First-principles data

rhombohedral MgAuAl₄Ge₂ (space group R3̄m) by r2SCAN meta-GGA => unit cell volume (hexagonal axes, 24 atoms) 460.3 Å³
cubic Zr₂TcAl (space group Fm3̄m) by r2SCAN meta-GGA => unit cell volume 297.1 Å³, number of atoms in the cell 16, volume per atom 18.57 Å³
InBN2 (space group P-4m2) by DFT (PBEsol) => unit cell volume (Z = 1) 39.64 Å³
cubic HfRh₃B (space group Pm3̄m) by r2SCAN meta-GGA => unit cell volume 68.75 Å³, number of formula units Z 1, volume per atom 13.75 Å³
trigonal Tl₂SnF₆ (space group P3̄m1) by r2SCAN meta-GGA => unit cell volume 151.7 Å³, number of formula units Z 1
Y3As2P (space group Fddd) by r2SCAN meta-GGA => unit cell volume (Z = 16) 2315 Å³, volume per atom 24.11 Å³
tetragonal Zr₃SnO₈ (space group I4̄2m) by mBEEF => unit cell volume (24 atoms) 275.5 Å³, volume per atom 11.48 Å³
monoclinic K₂Na₃GaBr₆ (space group C2/m) by r2SCAN+rVV10 => unit cell volume (24 atoms) 704.2 Å³, volume per atom 29.34 Å³
hexagonal Zr₅CuPb₃ (space group P6₃/mcm) by r2SCAN meta-GGA => unit cell volume 393.3 Å³, number of formula units Z 2
monoclinic C₅H₄O₃ (space group P2₁/c) by r2SCAN+D3(BJ) => unit cell volume (48 atoms) 460.0 Å³
cubic cuprous nitride by DFT-LDA => unit cell volume 52.70 Å³, number of formula units Z 1
rhombohedral BaNi₂F₇ (space group R3̄m) by r2SCAN+U => unit cell volume (hexagonal axes) 827.4 Å³, number of atoms in the cell 60
tetragonal Lu₆ZnGeC₂ (space group P4/mmm) by DFT (PBEsol) => unit cell volume 201.4 Å³, number of atoms in the cell 10
orthorhombic TiCrO₄ (space group Pmn2₁) by PET-OMat-S (machine-learned potential) => unit cell volume (Z = 2) 135.3 Å³
trigonal PbCdS₂ (space group P3m1) by MACE-MPA-0 (machine-learned potential) => unit cell volume 123.1 Å³, number of atoms in the cell 4, volume per atom 30.77 Å³
orthorhombic KMn₃O₆ (space group Cmcm) by DFT (PBE) => unit cell volume (Z = 4) 552.4 Å³